Computed values

compound; symmetry; case; theory; result
Ga1 In1 P1 Sb1; Pmm2; -1.5% strain applied along the [100] axis; HSE06; "maximum first-shell bond length around antimony 2.757 angstrom; mean strain normal to the load axis 0.373 %"
stibnite Sb2S3; -; (001)-plane biaxial strain: +1.5%; r2SCAN+D3(BJ); "maximum first-shell bond length around antimony 2.852 angstrom; out-of-plane strain normal to (001) -1.187 %"